With r2SCAN+rVV10, we obtain for C15H15Cl2N5OPd (#2) a NN N–H separation of 1.02 angstrom, a NN C–H separation of 1.08 angstrom, a NN C–N separation of 1.15 angstrom, a NN C–O separation of 1.22 angstrom, a NN Pd–N separation of 2.01 angstrom and a NN Pd–Cl separation of 2.30 angstrom.